When Ba₂AuN in R3̄m is calculated with r²SCAN, the unit cell volume (hexagonal axes, 12 atoms) is 338.4 Å³ and the volume per atom is 28.20 Å³.
When Li₂CO₃ in C2/m is calculated with MACE-MPA-0 (machine-learned potential), the unit cell volume (24 atoms) is 228.3 Å³.